Computed values

Calculations on Ca2Sb (calcium antimonide) (I4/mmm) with r²SCAN+rVV10 yield a mean Bader basin volume (Ca) of 16.6 Å³ and a mean Bader basin volume (Sb) of 55.0 Å³. With r2SCAN, we obtain for ZrCuGeAs (P4/nmm) a mean Bader basin volume (Zr) of 14.1 Å³, a mean Bader basin volume (Cu) of 13.0 Å³, a mean Bader basin volume (Ge) of 19.5 Å³ and a mean Bader basin volume (As) of 20.0 Å³.